First-principles data

compound & space group & functional & remark & result \\
\hline
CaScCu2Ge2 & P-3m1 & r²SCAN-L & - & volume 18.2 Å³/atom \\
CaCuGe$_2$O$_6$ & C2/c, no. 15 & r²SCAN & without LO-TO splitting & highest zone-center phonon frequency 841 cm-1 \\